At the r2SCAN level, monoclinic Zn2PbBa4Ge3O14 (space group P21, monoclinic) shows a total spin moment of 0.00 μB/formula unit.
At the HSE06 level, SmInS3 (space group Pnma) (remark: 4f moments left out) shows a magnetic moment of 0.00 μB/formula unit.
At the r2SCAN level, MnPdSb (space group P4/nmm) shows a total spin moment of 4.1 μB/formula unit.
According to PBEsol, trigonal Pd15Ni2Sr7 (space group P-3m1, trigonal) (remark: the magnetic order is undecided) has a net moment per formula unit of 0.00 μB.
According to r2SCAN, Ni3Bi2As2 (space group P-3m1) has a magnetic moment per formula unit of 0.00 μB.
According to r2SCAN, hexagonal In3Sc5 (space group P63/mcm, hexagonal) has a total magnetic moment of 0.00 μB per formula unit.
According to r2SCAN, rhombohedral Pr2Ra3O6 (space group R3, rhombohedral) (remark: 4f moments left out) has a magnetic moment of 0.00 μB/formula unit.
According to r2SCAN+rVV10, InAl2As3 (space group Cc) has a total magnetic moment of 0.00 μB/formula unit.
According to r2SCAN, triclinic CrCu2Ba2F12 (space group P-1, triclinic) has a total magnetic moment per formula unit of 0.00 μB.
At the r2SCAN level, hexagonal V3Ta2B4P3 (space group P-6m2, hexagonal) shows a net magnetic moment of 0.00 μB/formula unit.
At the r2SCAN level, TlAgF6 (space group P4212) shows a magnetic moment of 0.00 μB per formula unit.
At the r2SCAN level, tetragonal BeNiSi (space group P4/nmm, tetragonal) shows a total magnetic moment per formula unit of 0.00 μB.